compound & theory & cell volume V (hexagonal axes, Z = 6) [Å³] & volume per atom [Å³] \\
\hline
ilmenite-type cadmium metagermanate & PET-OMat-S (machine-learned potential) & 356.3 & 11.88 \\